Li$_{2}$PNS$_{2}$ (Cmc2$_{1}$)
functional: r2SCAN
D$_{calc}$: 2.16 g/cc
energy above the convex hull of competing phases: 40 meV per atom
cohesive energy (E$_{coh}$): 3.87 eV atom⁻¹

Ca$_{13}$Ni$_{2}$Zn$_{3}$ (Immm), non-spin-polarized
functional: r2SCAN
D$_{calc}$: 2.41 g/cc
cohesive energy (E$_{coh}$): 2.34 eV atom⁻¹
electronic density of states at the Fermi level N(E$_{F}$): 0.84 per eV per atom

Nb$_{3}$Ir (Pm$\bar{3}$n)
functional: PBEsol
D$_{calc}$: 11.73 g/cc
average nearest-neighbor distance: 2.630 Å
lattice parameter a: 5.109 Å
Ir-site bond length averaged over the 12 nearest neighbours: 2.856 Å
expt.: density = 11.52 g/cm³, a = 5.133 Å (A15)

VIrBe$_{2}$ (F$\bar{4}$3m)
functional: r2SCAN
D$_{calc}$: 9.65 g/cc
cohesive energy (E$_{coh}$): 5.29 eV atom⁻¹

Na2AgI4 (P-1)
functional: r2SCAN
D$_{calc}$: 4.50 g/cc
energy above the convex hull of competing phases: 93 meV per atom
cohesive energy (E$_{coh}$): 2.28 eV atom⁻¹
electronic density of states at the Fermi level N(E$_{F}$): 0.45 per eV per atom

zinkosite (ZnSO$_{4}$)
functional: r2SCAN
D$_{calc}$: 3.91 g/cc
energy above the convex hull of competing phases: -50 meV per atom
cohesive energy (E$_{coh}$): 4.20 eV atom⁻¹
expt.: density = 3.883 g/cm³ (zinkosite, 298 K), cohesive energy = 2389 kJ/mol, or 4.1267 eV per atom (enthalpy of atomisation at 298.15 K)

CsPdBr$_{3}$ (P6$_{3}$/mmc)
functional: r2SCAN+rVV10
D$_{calc}$: 5.19 g/cc
energy above the convex hull of competing phases: 37 meV per atom
cohesive energy (E$_{coh}$): 3.01 eV atom⁻¹

Bi$_{2}$O$_{2}$S (Pnnm)
functional: r2SCAN+D4
D$_{calc}$: 9.03 g/cc